Sc4NiAs (space group P21/m) by DFT (r2SCAN) => largest atomic moment 0.26 μB, magnetisation 0.12 T, size of the spin polarisation at Fermi level 35 %, lead of parallel spins over the best other order 9 meV per magnetic atom
Zr2CS MAX phase by DFT (r2SCAN) => density 6.06 g/cm³, cohesive energy 7.04 eV/atom, states at Fermi level 0.18 per eV per atom; vs observed: density = 6.2 g/cm³ (theoretical density from lattice parameters)
monoclinic In4BP5 (space group Cm), +1% (001) biaxial strain by DFT (PBE) => energy relative to the unstrained cell 1.568 meV/atom, mean in-plane stress, positive in tension 1.135 GPa
orthorhombic Pb2CuNbO5 (space group Cmm2) by DFT (r2SCAN) => density 7.66 g/cm³, energy above competing phases 96 meV/atom, cohesive energy 5.06 eV/atom
olivine-type Ca2SnS4 by r2SCAN+rVV10 with independent particles and HSE06's gap, at 589 nm => birefringence at 589 nm, if that lies below the direct gap 0.108, refractive index at 589 nm, if that lies below the direct gap 2.23
VO (space group Pmmn) by DFT (r2SCAN) => largest atomic moment 2.05 μB, magnetisation 0.00 T, lead of parallel spins over the best other order -455.4 meV per magnetic atom
K2HI (space group P4/mmm), at 1 GPa by DFT (PBE) => hole mass (harmonic mean over directions) 0.776 m_e
LuGa3 (space group Pm-3m) by r2SCANh => density 8.84 g/cm³
tetragonal SrMgO2 (space group P4/nmm) by hybrid DFT (HSE06) => computed band gap 4.8 eV
trigonal Li3MoCl6 (space group P31m) by r2SCAN+U+rVV10 => density 2.48 g/cm³
PdP4S5 (space group Pbca) by r2SCAN+rVV10 => computed band gap 1.6 eV
Sb2S3 (space group C2/m), sheet, 1 layer by PBE+D3(BJ) => energy of formation -0.3 eV/atom
trigonal Cr2Nb2Si2N7 (space group P-3m1) by DFT (r2SCAN) => volume 10 Å³/atom
monoclinic Ag2CuF6 (space group P21/c) by DFT (r2SCAN) => density 5.37 g/cm³, cohesive energy 3.13 eV/atom, states at Fermi level 0.36 per eV per atom
tetragonal UO2Cl2 (space group I4122) by r2SCAN+U => net moment 0.0 μB/atom
tetragonal HfS2 (space group I41/amd) by hybrid DFT (HSE06) => computed band gap 1.4 eV; vs observed: HfS2 (C6): band gap = 1.96 eV (indirect)